Calculations on Ti2W2Os2Si3 in Ima2 with PBE yield a total spin moment of 0.00 μB per formula unit.
With PBE0, we obtain for BaO9Si4 in C2/m a magnetic moment per formula unit of 0.00 μB.